Computed values

trigonal CrGa2Te4 [P-3m1] by TM -> net magnetic moment per formula unit 3.64 μB
TaGa2 [Cmcm] by r2SCAN -> net magnetic moment per formula unit 0.00 μB
Co4Mn3Al [Im-3m] by optB88-vdW -> net magnetic moment per formula unit 12.08 μB
orthorhombic Na2Pd3O4 [Immm] by r2SCAN+rVV10 -> net magnetic moment per formula unit 0.00 μB
rhombohedral Ba6CaHf(BO3)6 [R-3] by r2SCAN -> net magnetic moment per formula unit 0.00 μB
rhombohedral Ti4MoC5 [R-3m] by r2SCAN -> net magnetic moment per formula unit 0.00 μB
Mn2Ir4GaAl [P4/mmm] by TASK (remark: another spin order may be lower) -> net magnetic moment per formula unit 8.45 μB
orthorhombic BeFe2O4 [Pnma] by r2SCAN+U -> net magnetic moment per formula unit 0.00 μB